Simulation summary

[r2SCAN with HSE06 band edges] hexagonal zinc(II) selenide, zinc-site vacancy (remark: further charges may be stable): (0/2+) defect level above the top of the valence band = 0.22 eV, (0/2+) defect level below the bottom of the conduction band = 2.24 eV, (2-/-) defect level above the top of the valence band = 0.89 eV, (2-/-) defect level below the bottom of the conduction band = 1.57 eV
[r2SCAN with HSE06 band edges] 4H-carborundum, oxygen replacing carbon, Wyck. 2b, frac. coords. 1/3 2/3 0.44 (remark: further charges may be stable): (+/2+) defect level above the top of the valence band = 2.17 eV, (+/2+) defect level below the bottom of the conduction band = 0.98 eV, (0/+) defect level above the top of the valence band = 2.65 eV, (0/+) defect level below the bottom of the conduction band = 0.49 eV
[DFT-HSE06] Na2K4Si6O15 (space group C2/c), fluorine replacing oxygen, 8f site at (0.14, 0.11, 0.62): (-/+) defect level above the top of the valence band = 5.03 eV, (-/+) defect level below the bottom of the conduction band = 0.96 eV
[r2SCAN+rVV10 with HSE06 band edges] NaSmSe2 (sodium samarium selenide) (space group R-3m), magnesium replacing sodium (remark: 4f levels left out): (0/+) defect level above the top of the valence band = 2.50 eV, (0/+) defect level below the bottom of the conduction band = 0.04 eV